Calculated properties

r2SCAN gives AgSbH5F (space group I4mm) a conventional cell volume of 217.6 Å³ and a number of formula units Z of 2.
r2SCAN predicts that tetragonal Sc3Zn2 (space group P4/mmm) has a conventional cell volume of 198.7 Å³ and a number of atoms in the cell of 10.